Simulation summary

Formula & Space group & System & measured & Method & Result \\
\hline
sodium azide & Immm & - & - & HSE06 & volume 16 Å³ per atom \\
Bi$_3$Se$_4$Br & C2/m & - & - & HSE06 & theoretical least direct gap 1.60 eV \\
KLiSO4 & P63 & - & density = 2.393 g/cm³ & r²SCAN & density 2.40 g/cm³; energy above competing phases -7 meV/atom; cohesive energy 4.44 eV/atom \\
VRe2Mn & Fm-3m & - & - & r²SCAN & density 14.48 g/cm³; cohesive energy 5.89 eV/atom; states at Fermi level 0.614 per eV per atom \\
KTiS$_2$ & P$\bar{3}$m1 & - & - & PBEsol & bulk modulus 62 GPa \\
Sc2GeB2 & Cmmm & - & - & PBEsol with the coupling to phonons & Sommerfeld coefficient γ 8.44 mJ/(mol K²) \\
Pb$_2$SnI$_2$Cl$_4$ & R$\bar{3}$m & - & - & r2SCAN+rVV10 & lowest optical vibration at Γ -23 cm⁻¹; highest vibration at Γ, with the longitudinal shift 189 cm⁻¹ \\
Li$_7$MgSi$_2$ & P2$_1$/m & - & - & PBE & net magnetic moment 0.0 μB per atom \\
HfZrS$_4$ & P2/m & 2D slab, 2 monolayers & - & PET-OMAD-S+D3(BJ) (machine-learned potential) & cleavage energy 0.7 J/m² \\
YAgS2 & I41md & - & - & r²SCAN & density 4.92 g/cm³; energy above competing phases 20 meV/atom \\
caesium bismuthide & Fm$\bar{3}$m & - & band gap = 0.55 eV (β) & LDA & theoretical band gap 0.5 eV \\
Th$_2$Ir$_2$In & P4/mbm & - & - & r²SCAN & net magnetic moment 0.0 μB per atom \\
Cs3Sn2Br9 & P3m1 & - & - & an independent-particle absorption spectrum (r2SCAN+rVV10, shifted to HSE06's gap) & birefringence at 589 nm 0.097; refractive index at 589 nm 1.35; theoretical height of the onset of absorption above the band gap 0.16 eV \\
schiavinatoite (BNbO$_4$) & - & neutral Nb vacancy (VNb), 36 atoms/cell & - & PBE & mean outward shift of the defect site's first shell of neighbours 0.103 Å; largest shift of a host atom 0.112 Å \\
diamond (carbon) & - & - & electron mass = 0.386 m_e (diamond, single crystal, conductivity, time-resolved cyclotron resonance) & PBEsol & mean electron effective mass 0.40 electron masses \\
Hf$_2$Ge$_3$Se(010) surface & Cmcm & - & - & r2SCAN+rVV10 & work function 4.8 eV \\